Calculated properties

According to PET-OMAD-S+D3(BJ) (machine-learned potential), phase III nitrate of potash has a conventional cell volume (hexagonal axes) of 217.0 Å³ and a number of formula units Z of 3.